* K4VP2S9 (Pna21, orthorhombic): r2SCAN+rVV10 shifted to the HSE06 gap computed offset of the absorption onset above the band gap 0.30 eV, threshold energy for direct absorption of 10 per micrometer 3.54 eV, optical absorption coefficient for vertical transitions at a wavelength of 589 nm 0.00 per μm, ideal PCE at 0.5 μm absorber thickness (direct transitions only) 9.9 %
* ScAuAg, (100) thin film, thickness ≈ 9 Å, Cu substituted for the outermost Ag: GGA-PBEsol vacuum work function 3.8 eV
* Co3Ni4Al4Si14 (R-3m): r²SCAN volume 14 Å³ per atom
* ilmenite-type MnNiO3 (R-3), -2% biaxial strain in the (0001) plane: HSE06+BSE binding energy of the lowest Q = 0 exciton 0.991 eV, lowest bright exciton energy 2.612 eV, real part of the complex refractive index at 589 nm with excitonic effects 2.838
* L12-ordered CrPt3, (110) plane strained biaxially by -1.5%: GGA-PBEsol mass density 18.69 g/cc, ⟨dNN⟩ 2.688 Å, minimum first-shell coordination distance d_min of Pt 2.688 Å, distance from platinum to the furthest atom in its first coordination sphere 2.770 Å, strain along the (110) plane normal 1.472 %
* K2Ag4BiAs (Pmm2, orthorhombic): PET-MAD-S 1.6 (machine-learned potential) (remark: without LO-TO splitting) highest-frequency Γ mode without LO–TO splitting 163 1/cm
* LiLuZn2Te4 (R3m, rhombohedral): r2SCAN+rVV10 formation enthalpy -1.0 eV atom⁻¹
* geikielite (MgTiO3) (R-3), N on O's site, in the growth that favours it most: r2SCAN with HSE06 band edges formation energy at the VBM for charge state +3 -3.24 eV, formation energy at the VBM for charge state +2 -1.02 eV, formation energy at the VBM for charge state 0 2.66 eV, formation energy at the VBM for charge state -1 4.95 eV
* Ba2CaIn2P4 (C2/m, monoclinic): r2SCAN+rVV10 barium 5p occupation number per atom 6.0, mean energy of the filled barium 5p states measured from the valence band edge -13.50 eV, indium 5s occupation number per atom 1.0, mean energy of the filled indium 5s states measured from the valence band edge -6.58 eV, indium 5p occupation number per atom 1.9, phosphorus 3p occupation number per atom 4.4
* R-3m PtCoO2(01-12) on F-43m SiC(110): r2SCAN+rVV10 (remark: this method failed a lab check: work of separation) W_sep 2.74 J m-2
* ScFe3Ge2 (P6/mmm, hexagonal): r²SCAN N(EF) 0.21 per eV per atom
* Bi2SiO5 (100) [Cmc21]/GaAs (110) [F-43m] junction: r2SCAN+rVV10 shortest interatomic distance across the interface 1.88 Å
* MgSc3Pd2 (P4/mmm): GGA-PBEsol B0 80 GPa
* (H3O)2KAlF6 (Pa-3, cubic), T = 300 K: r²SCAN constant-volume heat capacity 2.34 MJ/(m³ K)
* Cu2InAlS4 (I-4), (101) surface, ending in Cu over S, from the bulk band edges: HSE surface ionisation energy 6.1 eV
* Ca3MgHf2Zr2O12 (P42/n, tetragonal): r²SCAN formation enthalpy -3.5 eV atom⁻¹
* β-silver tetraiodomercurate, positive charge carriers (holes): HSE06+SOC Seebeck coefficient α for a doping density of 1e+18/cm³ at 900 K 671 μV/K, Seebeck coefficient α for a doping density of 1e+19/cm³ at 900 K 473 μV/K, Seebeck coefficient α for a doping density of 1e+20/cm³ at 900 K 280 μV/K, Seebeck coefficient α for a doping density of 1e+21/cm³ at 900 K 111 μV/K
* Sr2PdSe (R-3m): GGA-PBEsol lowest q = 0 optical phonon frequency ν_opt (minus sign if imaginary) 84.18 1/cm
* ordered Sr0.5Ca0.5 (Pmma, orthorhombic): r²SCAN luminous transmittance of a 10 nm thick film 48 %, width of the hyperbolic region 0.00 eV, interband ε2 averaged over 800–2500 nm 27
* Sr3AcSb2N (Immm, orthorhombic): HSE computed energy band gap 1.0 eV
* Mg5Ni4Cu (P4/mmm): r²SCAN N(EF) 0.36 per eV per atom
* Y2MgAg2 (P4/mbm, tetragonal): r²SCAN (remark: metallic, and in good metals electrons carry most of the heat) ratio of bulk to shear moduli (K/G) 4.84, longitudinal wave velocity 3.78 km/s, shear-wave speed cs 1.52 km/s, average sound velocity 1.73 km/s, Debye characteristic temperature 177 K, minimum phonon thermal conductivity 0.45 W/m-K
* In2Sc2AlN5 (R3m, rhombohedral): r²SCAN formation enthalpy -1.1 eV atom⁻¹
* AlIn2Se2P2 (C2/m): GGA-PBEsol lowest q = 0 optical phonon frequency ν_opt (minus sign if imaginary) -29.87 1/cm
* Nb2Zr2CN3 (R-3m, rhombohedral): PET-MAD-S 1.6 (machine-learned potential) B0 246 GPa
* LiTiCoSn (F-43m, cubic): GGA-PBEsol harmonic average of the effective mass of holes over crystal directions 1.327 mₑ, Voigt–Reuss–Hill shear modulus 77.28 GPa, E_VRH 194.5 GPa, C11 221.6 GPa, C12 90.41 GPa
* magnesium gallate (R3m, rhombohedral): r²SCAN formation enthalpy -2.4 eV atom⁻¹
* Ce2ZrS5 (Pnma): r2SCAN shifted to the HSE06 gap computed offset of the absorption onset above the band gap 0.01 eV, threshold energy for direct absorption of 10 per micrometer 3.40 eV, optical absorption coefficient for vertical transitions at a wavelength of 589 nm 2.6 per μm, ideal PCE at 0.5 μm absorber thickness (direct transitions only) 25.4 %
* cubic Laves phase HfCo2: r²SCAN Curie point Tc 592 K, mean-field critical temperature 891 K, ΘCW 891 K, spin-wave bandwidth 632 meV
* BN (0001) (layered boron nitride type) covered by Pd (001): r2SCAN+rVV10 (remark: this method failed its lab check) W_sep 0.66 J m-2, work of adhesion (limited to the metal's work of cohesion) 0.66 J m-2, contact angle 133 deg
* Cs3InBr6 (Fm-3m, cubic): GGA-PBEsol volume 43 Å³ per atom
* CsCaP (P4/nmm, tetragonal): MACE-MPA-0 (machine-learned potential) (remark: without LO-TO splitting) highest-frequency Γ mode without LO–TO splitting 230 1/cm